formula & space group & case & theory & remark & result \\
\hline
NbMnRuAl & F-43m & - & r2SCAN meta-GGA & - & interband ε$_2$ at 3 eV 24; interband ε$_2$ at 5 eV 12 \\
Y$_3$InO & I4/mmm & - & r2SCAN meta-GGA & - & interstitial electron count per f.u. 0.09 \\
Fe$_2$NiPt$_6$ & Fmmm & - & r2SCAN meta-GGA & - & shear modulus μ 91.0 GPa; Young modulus 242 GPa; transverse contraction ratio 0.33; theoretical density 17.4 g/cm3; bulk modulus B 240 GPa; universal elastic anisotropy (A$_U$) 0.48 \\
TaMo$_6$ & R$\bar{3}$m & - & PET-MAD-S 1.6 (machine-learned potential) & - & bulk modulus 175 GPa \\
Cs$_2$K$_3$TlCl$_6$ & C2/m & - & r2SCAN shifted to the HSE06 gap + SOC & - & refractive index at 47° from [001] at a wavelength of 589 nm 1.68; refractive index n$_b$ at 589 nm 1.68; n(589 nm) at 32° from the a axis 1.69 \\
Pr$_2$Fe$_2$O$_3$Se$_2$ & I4/mmm & - & r2SCAN and PBEsol+U & - & position of the strongest infrared absorption band 349 cm-1; integrated IR intensity (strongest peak) 2729 km/mol; total IR intensity 7296 km/mol; highest LO frequency of the IR-active modes 543 cm-1 \\
BaYLiSSe$_2$ & Cmcm & - & r2SCAN meta-GGA & - & ΔH$_f$ -2.20 eV atom⁻¹ \\
Rb$_2$AuCl & R$\bar{3}$m & (10$\bar{1}$0) surface plane, 8.1 Å film & mBEEF & doubtful: it includes the strain energy of another functional's geometry & γ$_{surf}$ 0.29 J m-2 \\
aluminogermanate sodalite Na$_4$Al$_3$Ge$_3$O$_{12}$Br & - & - & r2SCAN meta-GGA & - & ion-clamped dielectric constant 2.38; phonon contribution to the static permittivity 2.74; index of refraction 1.54; double refraction 0.000; normal-incidence reflectivity from ε$_∞$ 0.045; electronic polarizability 28.2 Å³ per formula unit \\
TiGe$_2$(010)/Ge(001) interface with interstitial O & - & 1.24×10¹⁴ per cm² & HSE06 hybrid DFT & another sort of site lies lower; the contact is strongly strained; an idealized interface; the same calculation in r2SCAN failed its lab check & energy of an interstitial in Ge away from the interface, relative to the main interface site 2.05 eV; relative energy E$_{rel}$ at the germanium site in the 1st atomic plane of TiGe$_2$ (main interface site taken as zero) -0.61 eV; energy difference, interfacial interstitial minus principal interface site 0.00 eV; energy of an interstitial in bulk TiGe$_2$ relative to the main interface site 1.99 eV \\
Ca$_3$Al$_2$P$_4$ & C2/c & holes & r2SCAN + SOC & - & S (300 K, doping 1e+18 cm⁻³) 406 μV/K; S (300 K, doping 1e+19 cm⁻³) 216 μV/K; S (300 K, doping 1e+20 cm⁻³) 74 μV/K; S (300 K, doping 1e+21 cm⁻³) 21 μV/K \\
TiRhSn & P$\bar{6}$2m & - & r2SCAN meta-GGA & - & average partial charge on titanium by Bader partitioning 1.36 e; average partial charge on rhodium by Bader partitioning -1.30 e; average partial charge on tin by Bader partitioning -0.06 e \\